Simulation summary

According to vdW-DF3-opt2, the lithium zinc germanide Li₂ZnGe in F-43m, #216 has a unit cell volume (16 atoms) of 228.6 Å³.
At the r²SCAN level, intermetallic Ni₂AuAl in P4/mmm, #123 shows a unit cell volume of 50.94 Å³ and a number of atoms in the cell of 4.
According to rev-vdW-DF2, cadmium telluride in Pnma, #62 has a unit cell volume (8 atoms) of 269.9 Å³ and a volume per atom of 33.73 Å³.
According to DFT-LDA, the scandium copper aluminum oxide ScCu₂AlO₄ in P-3m1, #164 has a unit cell volume of 87.09 Å³ and a number of formula units Z of 1.